| Formula | Symmetry | Case | Theory | Remark | Result |
|---|---|---|---|---|---|
| Co₃Fe | I4/mmm | - | DFT-r2SCAN | - | worst-axis resistivity scaling figure of merit ρ_0 × λ 8.25 ×10⁻¹⁶ Ω m²; current spin polarisation P 49 % |
| Ti2Sn3O10 | P-421m | - | DFT-r2SCAN | - | crystallographic density D_x 5.93 g cm⁻³; ΔE vs. competing phases 23 meV/atom; cohesive energy E_c 5.60 eV/atom |
| Y2Zr3Zn2 | R3m | - | DFT-r2SCAN | - | nearest-neighbour bond length d(Zr–Zn) 2.77 Å; Zr–Zr nearest-neighbor distance 2.88 Å; nearest-neighbour bond length d(Y–Zn) 2.97 Å |
| GaRbFr₂F₆ | Fm-3m | - | r2SCAN shifted to the HSE06 gap | - | optical absorption edge at 10 μm⁻¹ (direct transitions only) 8.99 eV; direct contribution to the absorption coefficient at 589 nm 0.00 per μm; maximum theoretical PV efficiency for a 0.5-micrometer-thick absorber (direct absorption only) 0.0 % |
| CoLaBaSe₄ | I4mm | - | AM05 | - | near-Fermi-level density of states (DOS, window half-width ≈ 0.2 eV) 0.549 states/eV per atom |
| Ga₃Mo₄Y₂C₃ | C2/c | - | DFT-r2SCAN | - | heat of formation -0.44 eV/atom |
| In₂PtNiMg₂Li₂ | P-4m2 | - | DFT-r2SCAN | - | Ni 3d contribution to N(E_F) in states per eV per Ni atom 0.56; Pt 5d contribution to N(E_F) in states per eV per Pt atom 0.22; In 5s contribution to N(E_F) in states per eV per In atom 0.052; In 5p contribution to N(E_F) in states per eV per In atom 0.63 |
| GaCo₂La₅ | I4/mcm | - | DFT-r2SCAN | - | EFG tensor eigenvalue V_zz for Co 3.09 ×10²¹ V/m²; asymmetry parameter of the electric field gradient at Co 0.56; absolute value of the nuclear quadrupole coupling constant of cobalt 31.4 MHz; highest NQR transition frequency for Co 6.51 MHz; EFG tensor eigenvalue V_zz for Ga -1.37 ×10²¹ V/m²; asymmetry parameter of the electric field gradient at Ga 0.00 |
| Ca2Mg5Zn4 | Immm | - | DFT-r2SCAN | - | nearest-neighbour bond length d(Mg–Zn) 2.68 Å; Zn–Zn nearest-neighbor distance 2.68 Å; nearest-neighbour bond length d(Ca–Zn) 3.04 Å |
| InLiCl₂ | Ima2 | - | r2SCAN+rVV10 | - | heat of formation -1.53 eV/atom |
| W₂InCuO₈ | C2/c | - | DFT-r2SCAN | - | elongation of the Wulff shape 1.1; equilibrium morphology flatness 1.45; proportion of the equilibrium particle surface occupied by the dominant facet type 29 %; average surface energy γ_avg of the Wulff particle 0.76 J m-2; formation energy of a 5 nm nanoparticle -1.927 eV/atom; sphericity of the equilibrium crystal shape 0.901 |
| Zn₃AgCu₂ | P4/mmm | - | DFT-r2SCAN | - | worst-axis resistivity scaling figure of merit ρ_0 × λ 9.42 ×10⁻¹⁶ Ω m² |
| V₂Bi₄O₁₁ | Cm | p-type carriers | r2SCAN + spin-orbit coupling | - | maximum S²σ/τ at 300 K 6.4 ×10¹⁰ W/(m K² s); maximum S²σ/τ at 600 K 12 ×10¹⁰ W/(m K² s); maximum S²σ/τ at 900 K 13 ×10¹⁰ W/(m K² s) |
| Au₅Sr₄Ge₃ | Cm | - | DFT-r2SCAN | - | elastic stiffness C44 30.1 GPa; elastic stiffness C55 23.5 GPa; elastic stiffness C66 29.2 GPa; elastic stiffness C15 -15.1 GPa; elastic stiffness C25 -14.5 GPa; elastic stiffness C35 -20.9 GPa |
| LaMg11Hg | C2/m | - | BEEF-vdW | - | magnetic moment per atom 0.00 μ_B/atom |
| In₅IrY | P4/mmm | - | DFT-r2SCAN | - | CIELAB lightness L* 80; CIELAB a* 1; CIE b* 1; CIELAB chroma 2 |
| RhSeF | C2/m | T = 600 K | r2SCAN+rVV10 | - | lattice thermal conductivity along the a axis within a single 100 nm grain 2.3 W/m-K; b-axis lattice thermal conductivity of a single 100 nm grain 11 W/m-K; intragrain lattice thermal conductivity along c for a grain size of 100 nm 5.9 W/m-K |
| CuZr₂Ge₂ | C2/m | - | DFT-r2SCAN | - | EFG tensor eigenvalue V_zz for Cu -1.56 ×10²¹ V/m²; asymmetry parameter of the electric field gradient at Cu 0.76; absolute value of the nuclear quadrupole coupling constant of copper 8.31 MHz; highest NQR transition frequency for Cu 4.53 MHz |
| Cmcm ZrSi2(010) on P-3m1 MgO2H2(0001) | - | - | r2SCAN+rVV10 | - | minimum distance across the interface d_min 2.36 Å |
| Ba3LaInO6 | R-3c | (11-20) surface, ending in 2 Ba over 2 O, from the bulk band edges | DFT-HSE06 | - | E_vac − E_VBM 4.44 eV |
| WB₂(10-12) on hexagonal Si₃N₄(10-10) | - | - | r2SCAN+rVV10 | this method failed a lab check: work of separation | work per unit area to separate the interface into two free surfaces 2.95 J m-2 |
| VRh2Zn | Pmmm | - | r2SCAN + spin-orbit coupling | - | MAE density 0.27 MJ/m³; anisotropy energy E_ani 0.091 meV per magnetic atom |
| Ge3Si | P-4m2 | (001) surface, ending in Ge over Ge and Si, from the bulk band edges | DFT-r2SCAN | - | conduction band minimum below the vacuum level 4.11 eV |
| CsPb2O4 | R3m | - | DFT-r2SCAN | - | convex hull distance ΔE_hull 68 meV/atom; cohesive energy E_c 3.66 eV/atom; crystallographic density D_x 7.12 g cm⁻³; DFT+SOC formation energy -1.073 eV/atom |
| In₄Ag₄Ba₃ | C2/m | - | DFT-r2SCAN | - | interband contribution to ε_2 at 0.5 eV 48; interband contribution to ε_2 at 0.75 eV 44; interband contribution to ε_2 at 1 eV 33; interband contribution to ε_2 at 1.25 eV 27; interband contribution to ε_2 at 1.5 eV 20; interband contribution to ε_2 at 2 eV 9.0 |
| BeZn₃Te₄ | I-42m | tellurium antisite on the zinc site, crystallographic site 2a located at 0, 0, 0 | DFT-HSE06 | - | charge-state transition level (+2/+1) referenced to the VBM 0.07 eV; charge-state transition level (+2/+1) under the CBM 2.71 eV; charge-state transition level (+1/0) referenced to the VBM 0.47 eV; charge-state transition level (+1/0) under the CBM 2.32 eV; charge-state transition level (0/-1) referenced to the VBM 1.53 eV; charge-state transition level (0/-1) under the CBM 1.26 eV |
| Sn₂Cd₂As₃P | C2 | n-type conduction | HSE06 + spin-orbit coupling | - | maximum S²σ/τ at 300 K 0.77 ×10¹⁰ W/(m K² s); maximum S²σ/τ at 600 K 2.1 ×10¹⁰ W/(m K² s); maximum S²σ/τ at 900 K 4.0 ×10¹⁰ W/(m K² s) |
| Mg₂Sr₃As₄ | C2/m | - | r2SCAN+rVV10 | - | Sr 4d contribution to N(E_F) in states per eV per Sr atom 0.072; As 4s contribution to N(E_F) in states per eV per As atom 0.010; As 4p contribution to N(E_F) in states per eV per As atom 0.11 |
| Ti₄BiS₈ | C2 | - | DFT-r2SCAN | - | effective electron mass in the b direction 0.51 m0; electron effective mass at 8° from the a axis 8.1 m0; effective mass of electrons at an angle of 8° to the normal of the ab plane 28 m0 |
| EuPb₄Sb₃O₁₃ | Cm | - | r2SCAN shifted to the HSE06 gap | - | calculated onset energy in excess of the band gap E_g 0.42 eV; optical absorption edge at 10 μm⁻¹ (direct transitions only) 5.02 eV; direct contribution to the absorption coefficient at 589 nm 0.00 per μm; maximum theoretical PV efficiency for a 0.5-micrometer-thick absorber (direct absorption only) 3.2 % |
| TiCa₂O₄ | P2₁/c | - | DFT-r2SCAN | - | effective electron mass in the b direction 1.9 m0; effective mass of electrons at an angle of 16° to the normal of the ab plane 3.7 m0; electron effective mass at 16° from the a axis 4.0 m0 |
| AlZnCoRh | F-43m | neutral zinc vacancy, simulation box of 32 atoms | DFT-PBEsol | - | near-Fermi-level density of states (DOS, window half-width ≈ 0.4 eV) 0.873 states/eV per atom |